At the r2SCAN+U shifted to the HSE06 gap level, KMo(SO4)2 (P-3) shows an optical absorption edge at 1 μm⁻¹ (direct transitions only) of 4.80 eV, a calculated offset of the absorption onset above the band gap of 0.83 eV, an optical absorption edge at 10 μm⁻¹ (direct transitions only) of 5.22 eV, a direct optical absorption coefficient α at λ = 589 nm of 0.00 per μm and an ideal solar cell efficiency η (thickness L = 0.5 μm, direct absorption) of 0.0 %.

At the r2SCAN+rVV10 shifted to the HSE06 gap level, CH₇F₅N₆O₂S (P-1, No. 2) shows an optical absorption edge at 1 μm⁻¹ (direct transitions only) of 5.13 eV, a calculated offset of the absorption onset above the band gap of 0.01 eV, an optical absorption edge at 10 μm⁻¹ (direct transitions only) of 5.77 eV, a direct optical absorption coefficient α at λ = 589 nm of 0.00 per μm and an ideal solar cell efficiency η (thickness L = 0.5 μm, direct absorption) of 0.0 %.

At the r2SCAN+U shifted to the HSE06 gap level, Na2LiCoF6 (I4/m) shows an optical absorption edge at 1 μm⁻¹ (direct transitions only) of 5.39 eV, a calculated offset of the absorption onset above the band gap of 0.12 eV, an optical absorption edge at 10 μm⁻¹ (direct transitions only) of 6.80 eV, a direct optical absorption coefficient α at λ = 589 nm of 0.00 per μm and an ideal solar cell efficiency η (thickness L = 0.5 μm, direct absorption) of 0.0 %.

According to r2SCAN shifted to the HSE06 gap, YTiO₃F (C2/m, No. 12) has an optical absorption edge at 1 μm⁻¹ (direct transitions only) of 5.34 eV, a calculated offset of the absorption onset above the band gap of 0.07 eV, an optical absorption edge at 10 μm⁻¹ (direct transitions only) of 5.50 eV, a direct optical absorption coefficient α at λ = 589 nm of 0.00 per μm and an ideal solar cell efficiency η (thickness L = 0.5 μm, direct absorption) of 0.0 %.

At the r2SCAN shifted to the HSE06 gap level, TaVO₅ (Pnma, No. 62) shows an optical absorption edge at 1 μm⁻¹ (direct transitions only) of 3.98 eV, a calculated offset of the absorption onset above the band gap of 0.43 eV, an optical absorption edge at 10 μm⁻¹ (direct transitions only) of 4.32 eV, a direct optical absorption coefficient α at λ = 589 nm of 0.00 per μm and an ideal solar cell efficiency η (thickness L = 0.5 μm, direct absorption) of 0.2 %.

At the r2SCAN shifted to the HSE06 gap level, K₂SrF₄ (Pbam, No. 55) shows an optical absorption edge at 1 μm⁻¹ (direct transitions only) of 8.18 eV, a calculated offset of the absorption onset above the band gap of 0.09 eV, an optical absorption edge at 10 μm⁻¹ (direct transitions only) of 9.10 eV, a direct optical absorption coefficient α at λ = 589 nm of 0.00 per μm and an ideal solar cell efficiency η (thickness L = 0.5 μm, direct absorption) of 0.0 %.

At the r2SCAN+rVV10 shifted to the HSE06 gap level, Ba₂HgO₂At₂ (C2/m, No. 12) shows an optical absorption edge at 1 μm⁻¹ (direct transitions only) of 3.86 eV, a calculated offset of the absorption onset above the band gap of 0.38 eV, an optical absorption edge at 10 μm⁻¹ (direct transitions only) of 4.39 eV, a direct optical absorption coefficient α at λ = 589 nm of 0.00 per μm and an ideal solar cell efficiency η (thickness L = 0.5 μm, direct absorption) of 0.2 %.

According to r2SCAN+rVV10 shifted to the HSE06 gap, C10H16BrCuN4Se2 (C2/c) has an optical absorption edge at 1 μm⁻¹ (direct transitions only) of 4.21 eV, a calculated offset of the absorption onset above the band gap of 0.00 eV, an optical absorption edge at 10 μm⁻¹ (direct transitions only) of 4.22 eV, a direct optical absorption coefficient α at λ = 589 nm of 0.00 per μm and an ideal solar cell efficiency η (thickness L = 0.5 μm, direct absorption) of 0.0 %.